Simulation summary

Re2O7 (rhenium heptoxide) in P2_12_12_1; r²SCAN; cell volume: 1058 Å³; number of atoms in the cell: 72
Si4Ge3C in P-43m; PBE; unit-cell volume (Z = 1): 148.9 Å³
VRu3 in Pm-3m; MACE-MPA-0 (machine-learned potential); conventional cell volume (Z = 1): 55.18 Å³; volume per atom: 13.79 Å³
Fe2CrMn in Immm; PET-OMat-S (machine-learned potential); unit cell volume: 90.13 Å³; number of atoms in the cell: 8
W2S3Se in P3m1; PBE+D3(BJ); volume of the unit cell (6 atoms): 108.0 Å³
cubic barium chloride; PBE; cell volume (12 atoms): 402.8 Å³
Lu2TaNbO8 in C2; r²SCAN; cell volume V (24 atoms): 285.8 Å³
GaCH3Cl2 in C2/m; r²SCAN+D4; volume of the unit cell (28 atoms): 464.5 Å³; volume per atom: 16.59 Å³
CdZn4S5 in R3m; r²SCAN; volume of the conventional unit cell (hexagonal axes): 619.4 Å³; number of atoms in the cell: 30; volume per atom: 20.65 Å³
Ta2Co in I4/mcm; r²SCAN; unit cell volume (12 atoms): 183.5 Å³
Fe3RhSi4 in R3; HSE06 (remark: doubtful); unit cell volume (hexagonal axes): 284.4 Å³; number of formula units Z: 3
CoPt12Zn3 in P4/mmm; r²SCAN; volume of the unit cell: 235.0 Å³; number of formula units Z: 1